DFT results

When RhTa$_{2}$W (space group P4/mmm) is calculated with r²SCAN, the absorptive part of the interband relative permittivity at 3 eV is 19 and the absorptive part of the interband relative permittivity at 5 eV is 18. When Y4P3Te (space group P63/mmc) is calculated with r²SCAN, the absorptive part of the interband relative permittivity at 3 eV is 9.9 and the absorptive part of the interband relative permittivity at 5 eV is 8.7. When Y2Pt4CuGe3 (space group P-4m2) is calculated with r²SCAN, the absorptive part of the interband relative permittivity at 3 eV is 10 and the absorptive part of the interband relative permittivity at 5 eV is 7.7. We ran r²SCAN on Au$_{2}$Ca$_{5}$Ge (space group I4/mcm) and found that its absorptive part of the interband relative permittivity at 3 eV is 5.5 and its absorptive part of the interband relative permittivity at 5 eV is 5.2. We ran r²SCAN on CuGa$_{5}$ (space group I4/mcm) and found that its absorptive part of the interband relative permittivity at 3 eV is 11 and its absorptive part of the interband relative permittivity at 5 eV is 3.4. When Ag$_{4}$Au$_{4}$Ba$_{3}$ (space group Immm) is calculated with r²SCAN, the absorptive part of the interband relative permittivity at 3 eV is 5.7 and the absorptive part of the interband relative permittivity at 5 eV is 5.0. When AgS$_{8}$Ta$_{4}$ (space group P6$_{3}$/mmc) is calculated with r²SCAN, the absorptive part of the interband relative permittivity at 3 eV is 6.1 and the absorptive part of the interband relative permittivity at 5 eV is 9.5. We ran r²SCAN on NiPtRhV (space group I$\bar{4}$m2) and found that its absorptive part of the interband relative permittivity at 0.5 eV is 100, its absorptive part of the interband relative permittivity at 0.75 eV is 61, its absorptive part of the interband relative permittivity at 1 eV is 50, its absorptive part of the interband relative permittivity at 1.25 eV is 48, its absorptive part of the interband relative permittivity at 1.5 eV is 45 and its absorptive part of the interband relative permittivity at 2 eV is 54. We ran r²SCAN on Cu$_{12}$NiPd$_{3}$ (space group P4/mmm) and found that its absorptive part of the interband relative permittivity at 0.5 eV is 16, its absorptive part of the interband relative permittivity at 0.75 eV is 20, its absorptive part of the interband relative permittivity at 1 eV is 25, its absorptive part of the interband relative permittivity at 1.25 eV is 25, its absorptive part of the interband relative permittivity at 1.5 eV is 23 and its absorptive part of the interband relative permittivity at 2 eV is 16. When K2TlTe2 (space group Ibam) is calculated with r2SCAN+rVV10, the absorptive part of the interband relative permittivity at 3 eV is 4.6 and the absorptive part of the interband relative permittivity at 5 eV is 8.1. When Ga$_{2}$IrY (space group Cmcm) is calculated with r²SCAN, the absorptive part of the interband relative permittivity at 3 eV is 14 and the absorptive part of the interband relative permittivity at 5 eV is 9.8. When Sc2MgPd (space group P4/mmm) is calculated with r²SCAN, the absorptive part of the interband relative permittivity at 0.5 eV is 80, the absorptive part of the interband relative permittivity at 0.75 eV is 39, the absorptive part of the interband relative permittivity at 1 eV is 27, the absorptive part of the interband relative permittivity at 1.25 eV is 23, the absorptive part of the interband relative permittivity at 1.5 eV is 19 and the absorptive part of the interband relative permittivity at 2 eV is 13. When Ir$_{2}$PdZr (space group P4/mmm) is calculated with r²SCAN, the absorptive part of the interband relative permittivity at 0.5 eV is 22, the absorptive part of the interband relative permittivity at 0.75 eV is 54, the absorptive part of the interband relative permittivity at 1 eV is 39, the absorptive part of the interband relative permittivity at 1.25 eV is 25, the absorptive part of the interband relative permittivity at 1.5 eV is 25 and the absorptive part of the interband relative permittivity at 2 eV is 20. We ran r²SCAN on C$_{2}$Ge$_{2}$Sc$_{3}$Zr (space group P3m1) and found that its absorptive part of the interband relative permittivity at 0.5 eV is 13, its absorptive part of the interband relative permittivity at 0.75 eV is 16, its absorptive part of the interband relative permittivity at 1 eV is 14, its absorptive part of the interband relative permittivity at 1.25 eV is 19, its absorptive part of the interband relative permittivity at 1.5 eV is 23 and its absorptive part of the interband relative permittivity at 2 eV is 20. When Sr4GaBi4 (space group P42/nmc) is calculated with r2SCAN+rVV10, the absorptive part of the interband relative permittivity at 3 eV is 11 and the absorptive part of the interband relative permittivity at 5 eV is 7.7. We ran r²SCAN on IrSn$_{2}$Sr$_{2}$ (space group C2/m) and found that its absorptive part of the interband relative permittivity at 3 eV is 7.7 and its absorptive part of the interband relative permittivity at 5 eV is 5.4. When As$_{2}$Rh$_{9}$Sn$_{3}$Y$_{3}$ (space group P$\bar{6}$2m) is calculated with r²SCAN, the absorptive part of the interband relative permittivity at 3 eV is 14 and the absorptive part of the interband relative permittivity at 5 eV is 8.8. When Ir$_{2}$Y$_{2}$Zn (space group C2/c) is calculated with r²SCAN, the absorptive part of the interband relative permittivity at 0.5 eV is 47, the absorptive part of the interband relative permittivity at 0.75 eV is 34, the absorptive part of the interband relative permittivity at 1 eV is 33, the absorptive part of the interband relative permittivity at 1.25 eV is 27, the absorptive part of the interband relative permittivity at 1.5 eV is 25 and the absorptive part of the interband relative permittivity at 2 eV is 18. We ran r²SCAN on Ir$_{3}$Mo (space group Pmmn) and found that its absorptive part of the interband relative permittivity at 3 eV is 37 and its absorptive part of the interband relative permittivity at 5 eV is 11. When Ag$_{2}$GaZn (space group Imm2) is calculated with r²SCAN, the absorptive part of the interband relative permittivity at 3 eV is 8.8 and the absorptive part of the interband relative permittivity at 5 eV is 3.5. We ran r²SCAN on EuZn5 (space group P6/mmm) and found that its absorptive part of the interband relative permittivity at 0.5 eV is 113, its absorptive part of the interband relative permittivity at 0.75 eV is 54, its absorptive part of the interband relative permittivity at 1 eV is 24, its absorptive part of the interband relative permittivity at 1.25 eV is 15, its absorptive part of the interband relative permittivity at 1.5 eV is 19 and its absorptive part of the interband relative permittivity at 2 eV is 23. When Hf$_{3}$Rh$_{4}$Zn (space group P4/mmm) is calculated with r²SCAN, the absorptive part of the interband relative permittivity at 3 eV is 14 and the absorptive part of the interband relative permittivity at 5 eV is 14. When La$_{2}$Rh$_{5}$Zn$_{12}$ (space group R$\bar{3}$m) is calculated with r²SCAN, the absorptive part of the interband relative permittivity at 0.5 eV is 105, the absorptive part of the interband relative permittivity at 0.75 eV is 74, the absorptive part of the interband relative permittivity at 1 eV is 45, the absorptive part of the interband relative permittivity at 1.25 eV is 34, the absorptive part of the interband relative permittivity at 1.5 eV is 26 and the absorptive part of the interband relative permittivity at 2 eV is 18. We ran r²SCAN on tetragonal BCu2S4Sr (space group I-42m, no. 121) and found that its absorptive part of the interband relative permittivity at 0.5 eV is 26, its absorptive part of the interband relative permittivity at 0.75 eV is 9.0, its absorptive part of the interband relative permittivity at 1 eV is 2.7, its absorptive part of the interband relative permittivity at 1.25 eV is 2.8, its absorptive part of the interband relative permittivity at 1.5 eV is 2.2 and its absorptive part of the interband relative permittivity at 2 eV is 1.6. We ran r²SCAN on Cu3Ga2 (space group C2/m) and found that its absorptive part of the interband relative permittivity at 3 eV is 9.2 and its absorptive part of the interband relative permittivity at 5 eV is 8.9. We ran r²SCAN on Zr6RhAu (space group Pm-3) and found that its absorptive part of the interband relative permittivity at 3 eV is 10 and its absorptive part of the interband relative permittivity at 5 eV is 7.6. When Cu$_{5}$Rh$_{3}$ (space group R$\bar{3}$m) is calculated with r²SCAN, the absorptive part of the interband relative permittivity at 3 eV is 11 and the absorptive part of the interband relative permittivity at 5 eV is 4.9. We ran r²SCAN on BaCu$_{2}$Sn$_{2}$ (space group C2/m) and found that its absorptive part of the interband relative permittivity at 0.5 eV is 18, its absorptive part of the interband relative permittivity at 0.75 eV is 17, its absorptive part of the interband relative permittivity at 1 eV is 14, its absorptive part of the interband relative permittivity at 1.25 eV is 15, its absorptive part of the interband relative permittivity at 1.5 eV is 17 and its absorptive part of the interband relative permittivity at 2 eV is 16. When AgBa$_{4}$Pt$_{3}$ (space group Pmm2) is calculated with r²SCAN, the absorptive part of the interband relative permittivity at 0.5 eV is 12, the absorptive part of the interband relative permittivity at 0.75 eV is 5.9, the absorptive part of the interband relative permittivity at 1 eV is 7.7, the absorptive part of the interband relative permittivity at 1.25 eV is 12, the absorptive part of the interband relative permittivity at 1.5 eV is 17 and the absorptive part of the interband relative permittivity at 2 eV is 11. When Au$_{3}$Ga$_{2}$Zn$_{2}$ (space group C2/m) is calculated with r²SCAN, the absorptive part of the interband relative permittivity at 0.5 eV is 67, the absorptive part of the interband relative permittivity at 0.75 eV is 54, the absorptive part of the interband relative permittivity at 1 eV is 43, the absorptive part of the interband relative permittivity at 1.25 eV is 35, the absorptive part of the interband relative permittivity at 1.5 eV is 26 and the absorptive part of the interband relative permittivity at 2 eV is 19. When La$_{2}$Pd$_{2}$Pt$_{5}$Sb (space group P4/mbm) is calculated with r²SCAN, the absorptive part of the interband relative permittivity at 3 eV is 15 and the absorptive part of the interband relative permittivity at 5 eV is 9.9. When IrPdZr$_{3}$ (space group Cmcm) is calculated with r²SCAN, the absorptive part of the interband relative permittivity at 0.5 eV is 102, the absorptive part of the interband relative permittivity at 0.75 eV is 69, the absorptive part of the interband relative permittivity at 1 eV is 48, the absorptive part of the interband relative permittivity at 1.25 eV is 35, the absorptive part of the interband relative permittivity at 1.5 eV is 33 and the absorptive part of the interband relative permittivity at 2 eV is 19.